PBE predicts that MnOsB$_{4}$ (space group P$\bar{6}$m2) has a unit cell volume (6 atoms) of 50.40 Å³ and a volume per atom of 8.400 Å³.

r2SCAN predicts that TaPd$_{9}$Sn$_{2}$ (space group P4/mmm) has a unit cell volume of 189.0 Å³ and a number of atoms in the cell of 12.

MACE-MPA-0+D3(BJ) (machine-learned potential) gives Sb2Te3 (space group R-3m) a unit cell volume (hexagonal axes, Z = 3) of 472.9 Å³.

PBE+D3 gives AgAuTe4 (space group P2/c) a unit cell volume (12 atoms) of 323.8 Å³.

PBEsol predicts that RuRh (space group Pmmn) has a unit cell volume (Z = 2) of 53.67 Å³.

r2SCAN+rVV10 gives NaBeAs (space group P6$_{3}$/mmc) a unit cell volume (Z = 2) of 110.6 Å³ and a volume per atom of 18.43 Å³.

PBE gives Cs$_{2}$NiP$_{2}$ (space group Cmcm) a unit cell volume of 619.8 Å³ and a number of formula units Z of 4.

r2SCAN gives TaTi3Si2Ge2 (space group Pm) a unit cell volume (8 atoms) of 123.4 Å³.

vdW-DF-C09 gives LiIrBi$_{2}$O$_{6}$ (space group R3) a unit cell volume (hexagonal axes) of 366.2 Å³ and a number of formula units Z of 3.

r2SCAN predicts that Ca2Pt2Ge (space group Fdd2) has a unit cell volume of 854.0 Å³ and a number of formula units Z of 8.

Tersoff (force field) predicts that C$_{2}$Si (space group P3m1) has a unit cell volume (Z = 2) of 54.48 Å³.

PBEsol gives HfTi$_{2}$Pt$_{4}$As$_{4}$ (space group I$\bar{4}$2m) a unit cell volume of 422.2 Å³ and a number of formula units Z of 2.